Simulation summary

Formula; Symmetry; Case; Theory; Remark; Result; experiment
cubic antiperovskite AuCa3N; -; -; r2SCAN; -; "TD-DFT optical penetration depth δp at λ = 30.4 nm 16.2 nm; TD-DFT optical penetration depth δp at λ = 58.4 nm 29.6 nm; TDDFT reflectance at 30.4 nm 2.08 %; TDDFT reflectance at 58.4 nm 0.60 %"; -
Bi2AcYO6; R3, No. 146; -; r2SCAN; -; conduction-band effective mass 1.00 m0; -
Pd2ZrSe3; P21/m; -; r²SCAN+rVV10; -; "palladium 4d density of states at the Fermi energy per eV per palladium atom 0.73; zirconium 4d density of states at the Fermi energy per eV per zirconium atom 0.33; selenium 4p density of states at the Fermi energy per eV per selenium atom 0.62"; -
Ni2YbSi2; I4/mmm, No. 139; -; r2SCAN; -; net spin moment 0.0 μB per atom; -
YB12; Fm-3m, No. 225; -; r2SCAN; -; ρph(300 K) along the best-conducting direction (r2SCAN, SOC-corrected where applicable) 8.87 micro-ohm cm; -
AgPd2S3; P-3m1; at 300 K; r2SCAN; -; "median vg of heat-carrying phonons along the κ_max direction 1.3 km/s; median relaxation time τ of the heat carriers in the direction of maximum thermal conductivity 4.4 ps"; -
a-Al2O3 with a Sb3Pb overlayer; -; -; r2SCAN; a learned potential made the glass; "Φm,vac (separated metal slab) 4.02 eV; unrelaxed work of separation 0.355 J m-2"; -
Sn3BaO4; R3m, No. 160; -; HISS; -; "computed Eg (HISS) 2.13 eV; computed Eg^dir − Eg (HISS) 0.00 eV"; -
La6RhIrIn2; R-3; -; r2SCAN; -; "lanthanum 5d density of states at the Fermi energy per eV per lanthanum atom 0.87; lanthanum 4f density of states at the Fermi energy per eV per lanthanum atom 0.11; rhodium 4d density of states at the Fermi energy per eV per rhodium atom 0.13; iridium 5d density of states at the Fermi energy per eV per iridium atom 0.10; indium 5s density of states at the Fermi energy per eV per indium atom 0.018; indium 5p density of states at the Fermi energy per eV per indium atom 0.61"; -
K4PbF6; R-3c; -; r2SCAN; -; "E_above_hull 57 meV/atom; atomisation energy per atom 3.82 eV per atom; D_calc 3.74 g cm⁻³; formation energy with SOC -2.743 eV per atom"; -
MoB2(10-14)/TiN(100); -; -; r²SCAN+rVV10; -; "W_sep 2.43 J m-2; shortest interatomic distance across the interface 2.23 angstrom; Φ(MoB2) − Φ(TiN) 2.03 eV"; -
WS2; P-6m2, No. 187; -; r²SCAN+rVV10; -; "computed V(∂Eg^dir/∂V) -0.76 eV; bulk modulus B 36.5 GPa"; WS2 (P63/mmc): bulk modulus 61 GPa
Ti3Ir; Immm; -; r2SCAN; -; "spectral width of the hyperbolic regime 0.00 eV; mean interband ε″ (800–2500 nm) 39"; -
GaLaSrO4; I4mm, No. 107; fluorine incorporated on the oxygen sublattice (F(O)), Wyckoff position 2a at (0, 0, 0.81), chemical potentials most favourable to the defect; r²SCAN with HSE06 band edges; further charges may be stable; "energy of formation for net charge +1 with the electron chemical potential at the VBM -2.57 eV; energy of formation for net charge 0 with the electron chemical potential at the VBM 2.20 eV"; -
AgCuBa2As2; P-6m2, No. 187; -; r²SCAN+rVV10 shifted to the HSE06 gap; -; "computed absorption edge offset above Eg 0.33 eV; direct absorption onset at α = 10 μm⁻¹ 1.76 eV; direct-transition absorption coefficient α(589 nm) 17 per μm; ideal PCE at 0.5 μm absorber thickness (direct transitions only) 11.4 %"; -
In2UCl6; P21/c; -; r²SCAN+U; -; "opposite-spin valence band edge below the VBM 0.19 eV; opposite-spin CBM relative to the overall CBM 0.87 eV"; -
IrLiTe2; P-3m1, No. 164; +4.5% [11-20]/[1-100] shear strain; PBEsol; -; lowest zone-center optical phonon frequency (negative if imaginary) 142.7 cm^-1; -
Cu4MgSi2; R-3m, No. 166; -; r2SCAN; -; density of states at the Fermi energy 0.31 per eV per atom; -
In4Mg2ScSr; R-3m, No. 166; -; r2SCAN; -; "ωp 3.51 eV; square root of the mean-square Fermi velocity 5.54 ×10⁵ m/s; resistivity–mean free path product (ρλ) 23.4 ×10⁻¹⁶ Ω m²; minimum plasma frequency 3.06 eV; ħω_p (max) 3.72 eV; ρλ product along the best axis 21.2 ×10⁻¹⁶ Ω m²"; -
YLa4S5; I4/m, No. 87; -; r2SCAN; metallic, and in good metals electrons carry most of the heat; "B/G ratio 2.06; vl 5.13 km/s; transverse sound velocity 2.78 km/s; average sound velocity 3.11 km/s; θD 318 K; κL,min 0.70 W/(m K)"; -
B(01-12)/HfGeO4(001); -; -; r²SCAN+rVV10; -; "W_sep 3.54 J m-2; shortest interatomic distance across the interface 1.44 angstrom; interface dipole 0.89 eV"; -
Zn4NiBa; Immm, No. 71; -; r2SCAN; -; "interband ε2 at 3 eV 9.7; interband ε2 at 5 eV 4.2"; -
a-Al2O3–ZnO–SiO2 (39.9 mol% Al2O3, 51.7 mol% ZnO, 8.4 mol% SiO2); -; -; r2SCAN; a learned potential made the glass; static relative permittivity 9.465; -
InAuS; P21/c, No. 14; hydrogen interstitial (H(i)); HSE06; further charges may be stable; "charge-state transition level (−1/+1) referenced to the VBM 1.32 eV; charge-state transition level (−1/+1) under the CBM 0.07 eV"; -